Calculated properties

- Ir1 Pd2 Y8 (space group C2/m): r²SCAN volume magnetization μ0M 0.020 T, P(EF) 0.0 %
- silica (space group P-1): r2SCAN shifted to the HSE06 gap long-wavelength limit of the optical refractive index n∞ 1.37, ε_inf 1.88, refractive index at 589 nm 1.38, birefringence in the long-wavelength limit 0.002, Δn(589 nm) 0.002, Abbe number Vd 88 [experiment: SiO2 (amorphous): electronic permittivity = 2.15 (high-frequency dielectric constant); SiO2 (quartz (amethyst), P3121): size of the birefringence = 0.009 (single crystal); SiO2 (quartz, P3121): refractive index = 1.543 (single crystal, at 755 nm)]
- C1 Ge1 Si2 (space group Fmm2), -0.8% axial strain in the [001] direction: GFN1-xTB (tight binding) lowest zone-center optical phonon frequency (negative if imaginary) 132.5 cm⁻¹
- Ir1 Zr3 (space group Cmcm): r²SCAN real part of the relative permittivity at 633 nm -3.1, optical dielectric constant (imaginary part, 633 nm) 23
- NbSn4S8Se2 (space group P3m1): DFT-LDA electronic density of states near the Fermi level (within about 0.4 eV) 0.180 states/eV per atom
- Ba2 Pt1 Zn6 (space group P-3m1): r²SCAN EFG Vzz (Ba) 0.29 ×10²¹ V/m², EFG asymmetry parameter η at the Ba site 0.00, magnitude of CQ(Ba) 1.64 MHz, highest Ba NQR frequency 0.819 MHz, EFG Vzz (Zn) -5.70 ×10²¹ V/m², EFG asymmetry parameter η at the Zn site 0.02
- AgCuSb (space group F-43m), -4.5% biaxial strain in the (001) plane: r²SCAN lowest zone-center optical phonon frequency (negative if imaginary) 77.88 cm⁻¹
- Al2 Ga2 Mn3 (space group C2/m): r²SCAN magnetization M 0.00 μ_B/atom
- As1 Ba1 Bi1 Pt1 (space group Cmcm): r2SCAN+rVV10 atomic volume 26.5 Å³ per atom
- Mo5 Ta6 V1 (space group Immm): r²SCAN calculated band gap Eg 0.00 eV
- SrNb2O6 (space group P-31m): r2SCAN shifted to the HSE06 gap direct absorption onset at α = 1 μm⁻¹ 5.32 eV, calculated excess of the optical onset over the energy gap 0.03 eV, direct absorption onset at α = 10 μm⁻¹ 5.43 eV, direct optical absorption coefficient α at λ = 589 nm 0.00 per μm, ideal solar cell efficiency for a 0.5 μm thick absorber with direct absorption only 0.0 %
- La3Ni2B2N3 (space group I4/mmm): r²SCAN electron occupation of the 2p subshell per boron atom 2.2, B 2p-band center vs. EF (occupied states) -4.64 eV, electron occupation of the 2p subshell per nitrogen atom 3.9, N 2p-band center vs. EF (occupied states) -3.48 eV
- N7 Ti5 Zr2 (space group I4/mmm), tungsten-for-titanium substitution (site 3 of 3), doped with 10% tungsten: GGA-PBEsol electronic density of states near the Fermi level (within about 0.4 eV) 0.400 states/eV per atom
- Ba2 Bi1 Fe1 O6 (space group Fm-3m), temp. 600 K: r2SCAN+U frequency at 50% cumulative lattice thermal conductivity for 100 nm grains 85 cm⁻¹, frequency at 90% cumulative lattice thermal conductivity for 100 nm grains 300 cm⁻¹
- La1 Si3 Ta1 (space group P6_3/mmc): r²SCAN average Bader volume of La 20.5 Å3, average Bader volume of Ta 16.3 Å3, average Bader volume of Si 20.1 Å3
- AgInSe2 (space group Pna21): HSE06 with spin–orbit coupling undoped Seebeck coefficient at 600 K in the density-of-states scattering model -832 μV/K, undoped Seebeck coefficient at 900 K in the density-of-states scattering model -548 μV/K